Calculated properties

Task: estimate the PBEsol result for hexagonal CaAlGe [P-6m2].
Answer: unit cell volume (3 atoms) 66.68 Å³ and volume per atom 22.23 Å³

Q: What does r2SCAN+rVV10 give for tetragonal Li9Fe10Se12S8 [I-4]?
A: The unit cell volume is 1671 Å³, the number of atoms in the cell is 78 and the volume per atom is 21.42 Å³.